SrAm$_2$Ti$_2$O$_7$ (space group I4/mmm) was studied in r²SCAN+U, where its energy above hull (E$_{hull}$) equals 0.0 meV per atom, its DOS(E$_F$) equals 0.14 per eV per atom, its Sommerfeld parameter γ from the bare DOS at E$_F$ equals 4.0 mJ/(mol K²), its D$_{calc}$ equals 8.44 g/cm3 and its formation energy with SOC equals -3.326 eV per atom.
Within r2SCAN meta-GGA, BaCuAl (space group Pnma) is found to have an energy above hull (E$_{hull}$) of 80 meV per atom, a cohesive energy (E$_{coh}$) of 3.34 eV per atom, a DOS(E$_F$) of 0.42 per eV per atom, a Sommerfeld parameter γ from the bare DOS at E$_F$ of 3.00 mJ/(mol K²) and a D$_{calc}$ of 4.58 g/cm3.
La$_6$Zn$_7$ (space group R$\bar{3}$m) was studied in r2SCAN meta-GGA, where its energy above hull (E$_{hull}$) equals 95 meV per atom, its cohesive energy (E$_{coh}$) equals 2.86 eV per atom, its DOS(E$_F$) equals 0.85 per eV per atom, its Sommerfeld parameter γ from the bare DOS at E$_F$ equals 26.1 mJ/(mol K²) and its D$_{calc}$ equals 6.87 g/cm3.
PdPt$_5$Sn$_2$ (space group Pbam) was studied in r2SCAN meta-GGA, where its energy above hull (E$_{hull}$) equals 0.0 meV per atom, its cohesive energy (E$_{coh}$) equals 5.30 eV per atom, its DOS(E$_F$) equals 0.28 per eV per atom, its Sommerfeld parameter γ from the bare DOS at E$_F$ equals 5.28 mJ/(mol K²), its D$_{calc}$ equals 16.86 g/cm3 and its formation energy with SOC equals -0.386 eV per atom.
Within r²SCAN+U, LiAc$_2$MnO$_6$ (space group Fm$\bar{3}$m) is found to have an energy above hull (E$_{hull}$) of 48 meV per atom, a DOS(E$_F$) of 0.62 per eV per atom, a Sommerfeld parameter γ from the bare DOS at E$_F$ of 14.6 mJ/(mol K²), a D$_{calc}$ of 8.53 g/cm3 and a formation energy with SOC of -2.856 eV per atom.
Within r2SCAN meta-GGA, U$_2$Co$_3$Si$_5$ (space group Ibam) is found to have an energy above hull (E$_{hull}$) of 0.0 meV per atom, a cohesive energy (E$_{coh}$) of 5.41 eV per atom, a DOS(E$_F$) of 0.36 per eV per atom, a Sommerfeld parameter γ from the bare DOS at E$_F$ of 8.4 mJ/(mol K²), a D$_{calc}$ of 8.91 g/cm3 and a formation energy with SOC of -0.583 eV per atom. In experiments on U2Co3Si5 (Ibam), the Sommerfeld coefficient is 230 mJ/(mol K²) and the density is 8.79 g/cm³ (X-ray density, X-ray diffraction).
Within r2SCAN meta-GGA, Cr (space group Pm-3n) is found to have an energy above hull (E$_{hull}$) of 355 meV per atom, a cohesive energy (E$_{coh}$) of 3.13 eV per atom, a DOS(E$_F$) of 0.46 per eV per atom, a Sommerfeld parameter γ from the bare DOS at E$_F$ of 1.08 mJ/(mol K²) and a D$_{calc}$ of 7.54 g/cm3. When it is measured, the density is 7.152 g/cm³ (Cr3Si type). When Cr (Im-3m) is measured, the cohesive energy is 4.1 eV per atom (0 K). When Cr (bcc, Im-3m) is measured, the Sommerfeld coefficient is 1.4 mJ/(mol K²).
TaCoRh$_2$ (space group P4/mmm) was studied in r2SCAN meta-GGA, where its energy above hull (E$_{hull}$) equals 12 meV per atom, its cohesive energy (E$_{coh}$) equals 6.35 eV per atom, its DOS(E$_F$) equals 0.51 per eV per atom, its Sommerfeld parameter γ from the bare DOS at E$_F$ equals 4.80 mJ/(mol K²), its D$_{calc}$ equals 13.34 g/cm3 and its formation energy with SOC equals -0.464 eV per atom.
TiNbPd (space group P4/nmm) was studied in r2SCAN meta-GGA, where its energy above hull (E$_{hull}$) equals 16 meV per atom, its cohesive energy (E$_{coh}$) equals 5.43 eV per atom, its DOS(E$_F$) equals 0.89 per eV per atom, its Sommerfeld parameter γ from the bare DOS at E$_F$ equals 6.30 mJ/(mol K²) and its D$_{calc}$ equals 8.33 g/cm3.
Within r2SCAN meta-GGA, YZrNi$_2$P$_2$ (space group P6$_3$/mmc) is found to have an energy above hull (E$_{hull}$) of 0.0 meV per atom, a cohesive energy (E$_{coh}$) of 5.62 eV per atom, a DOS(E$_F$) of 0.28 per eV per atom, a Sommerfeld parameter γ from the bare DOS at E$_F$ of 3.90 mJ/(mol K²) and a D$_{calc}$ of 6.32 g/cm3.
Within r2SCAN meta-GGA, CaYPd$_5$Ge$_2$ (space group P4/mmm) is found to have an energy above hull (E$_{hull}$) of 71 meV per atom, a cohesive energy (E$_{coh}$) of 4.58 eV per atom, a DOS(E$_F$) of 0.51 per eV per atom, a Sommerfeld parameter γ from the bare DOS at E$_F$ of 10.80 mJ/(mol K²) and a D$_{calc}$ of 8.37 g/cm3.
Within r2SCAN meta-GGA, Ru3Al2Si (space group Cmmm) is found to have an energy above hull (E$_{hull}$) of 0.0 meV per atom, a cohesive energy (E$_{coh}$) of 5.88 eV per atom, a DOS(E$_F$) of 0.58 per eV per atom, a Sommerfeld parameter γ from the bare DOS at E$_F$ of 8.16 mJ/(mol K²) and a D$_{calc}$ of 8.28 g/cm3.
Within r2SCAN meta-GGA, half-Heusler MgNiSb is found to have an energy above hull (E$_{hull}$) of 0.0 meV per atom, a cohesive energy (E$_{coh}$) of 3.41 eV per atom, a DOS(E$_F$) of 0.48 per eV per atom, a Sommerfeld parameter γ from the bare DOS at E$_F$ of 3.36 mJ/(mol K²), a D$_{calc}$ of 6.19 g/cm3 and a formation energy with SOC of -0.437 eV per atom.
Within r2SCAN meta-GGA, LaCoZn$_2$ (space group Cmcm) is found to have an energy above hull (E$_{hull}$) of 91 meV per atom, a cohesive energy (E$_{coh}$) of 3.11 eV per atom, a DOS(E$_F$) of 0.46 per eV per atom, a Sommerfeld parameter γ from the bare DOS at E$_F$ of 4.36 mJ/(mol K²) and a D$_{calc}$ of 7.35 g/cm3.
Au$_8$SnSb$_6$ (space group P$\bar{1}$) was studied in r2SCAN meta-GGA, where its energy above hull (E$_{hull}$) equals 78 meV per atom, its cohesive energy (E$_{coh}$) equals 3.04 eV per atom, its DOS(E$_F$) equals 0.31 per eV per atom, its Sommerfeld parameter γ from the bare DOS at E$_F$ equals 10.9 mJ/(mol K²), its D$_{calc}$ equals 11.03 g/cm3 and its formation energy with SOC equals 0.028 eV per atom.
MgCu2-type GdRu$_2$ was studied in r2SCAN meta-GGA, where its energy above hull (E$_{hull}$) equals 0.0 meV per atom, its cohesive energy (E$_{coh}$) equals 5.79 eV per atom, its DOS(E$_F$) equals 0.98 per eV per atom, its Sommerfeld parameter γ from the bare DOS at E$_F$ equals 6.93 mJ/(mol K²) and its D$_{calc}$ equals 10.96 g/cm3.
Zr$_2$RhZn (space group Amm2) was studied in r2SCAN meta-GGA, where its energy above hull (E$_{hull}$) equals 48 meV per atom, its cohesive energy (E$_{coh}$) equals 5.12 eV per atom, its DOS(E$_F$) equals 0.70 per eV per atom, its Sommerfeld parameter γ from the bare DOS at E$_F$ equals 6.64 mJ/(mol K²) and its D$_{calc}$ equals 7.87 g/cm3.
Within r2SCAN meta-GGA, Ca$_9$In$_3$O$_2$ (space group C2/m) is found to have an energy above hull (E$_{hull}$) of 22 meV per atom, a cohesive energy (E$_{coh}$) of 3.48 eV per atom, a DOS(E$_F$) of 0.32 per eV per atom, a Sommerfeld parameter γ from the bare DOS at E$_F$ of 10.6 mJ/(mol K²) and a D$_{calc}$ of 3.40 g/cm3.
Within r2SCAN meta-GGA, Na$_2$In$_2$RhO$_6$ (space group C2/m) is found to have an energy above hull (E$_{hull}$) of 65 meV per atom, a cohesive energy (E$_{coh}$) of 4.24 eV per atom, a DOS(E$_F$) of 0.09 per eV per atom, a Sommerfeld parameter γ from the bare DOS at E$_F$ of 2.4 mJ/(mol K²) and a D$_{calc}$ of 5.51 g/cm3.
Sr4Au7Sn9 (space group P-4m2) was studied in r2SCAN meta-GGA, where its energy above hull (E$_{hull}$) equals 18 meV per atom, its cohesive energy (E$_{coh}$) equals 3.57 eV per atom, its DOS(E$_F$) equals 0.34 per eV per atom, its Sommerfeld parameter γ from the bare DOS at E$_F$ equals 16.0 mJ/(mol K²), its D$_{calc}$ equals 9.02 g/cm3 and its formation energy with SOC equals -0.551 eV per atom.
Within r2SCAN meta-GGA, TiCr$_5$Ga$_2$ (space group P$\bar{4}$m2) is found to have an energy above hull (E$_{hull}$) of 125 meV per atom, a cohesive energy (E$_{coh}$) of 3.53 eV per atom, a DOS(E$_F$) of 0.43 per eV per atom, a Sommerfeld parameter γ from the bare DOS at E$_F$ of 8.08 mJ/(mol K²) and a D$_{calc}$ of 6.44 g/cm3.
Within r2SCAN meta-GGA, TiTaIrPt (space group I$\bar{4}$m2) is found to have an energy above hull (E$_{hull}$) of 50 meV per atom, a cohesive energy (E$_{coh}$) of 7.16 eV per atom, a DOS(E$_F$) of 0.78 per eV per atom, a Sommerfeld parameter γ from the bare DOS at E$_F$ of 7.32 mJ/(mol K²), a D$_{calc}$ of 16.48 g/cm3 and a formation energy with SOC of -0.793 eV per atom.
Ba$_3$Zn$_2$Ga$_2$ (space group C2/m) was studied in r2SCAN meta-GGA, where its energy above hull (E$_{hull}$) equals 61 meV per atom, its cohesive energy (E$_{coh}$) equals 2.42 eV per atom, its DOS(E$_F$) equals 0.78 per eV per atom, its Sommerfeld parameter γ from the bare DOS at E$_F$ equals 12.81 mJ/(mol K²) and its D$_{calc}$ equals 5.00 g/cm3.
Within r2SCAN meta-GGA, BaRh3Si6 (space group Cmcm) is found to have an energy above hull (E$_{hull}$) of 144 meV per atom, a cohesive energy (E$_{coh}$) of 5.15 eV per atom, a DOS(E$_F$) of 0.31 per eV per atom, a Sommerfeld parameter γ from the bare DOS at E$_F$ of 7.2 mJ/(mol K²) and a D$_{calc}$ of 5.83 g/cm3.